[r2SCAN meta-GGA] hcp Y (space group P63/mmc), +1.5% biaxial strain in the (11-20) plane, other dimensions held: DOS near E_F (about ±0.2 eV) = 1.929 states/eV per atom, ⟨v_F⟩ = 2.713 10⁵ m/s, energy relative to the unstrained structure = 4.475 meV atom⁻¹, average of the two in-plane principal stresses (tension taken as positive) = 1.385 GPa
[r²SCAN+rVV10] HgZnBe2Te4 (space group I-4): magnetization M = 0.00 μB/atom
[r2SCAN meta-GGA] Zr2ReAg (space group P4/mmm): volume = 19.1 Å^3/atom
[GGA-PBE] HfTaGa6 (space group Fm-3m), no spin: shear modulus = 12 GPa, tensile modulus = 35 GPa
[r²SCAN+D4] HgNbVO6 (space group C2/m): magnetization M = 0.00 μB/atom
[HSE06 hybrid DFT] Tm4BeS7 (space group P63) (remark: 4f levels left out): computed smallest direct gap = 2.37 eV
[GGA-PBE] Cs4I3Br (space group Im-3m): m_h* (harmonic average over directions) = 0.907 mₑ, arithmetic mean of the Voigt and Reuss shear moduli = 8.72 GPa, Hill-averaged Young's modulus = 22.14 GPa, highest phonon frequency at q = 0 for the cell used in the calculation = 78.05 cm⁻¹, excess enthalpy over a mechanical mixture of Pm-3m CsBr and Pm-3m CsI = 11.95 meV atom⁻¹, VRH Poisson's ratio = 0.269
[DFT-LDA] Hf2ZrTiO8 (space group P-4m2), +0.8% biaxial strain in the (001) plane: volume = 13.1 Å^3/atom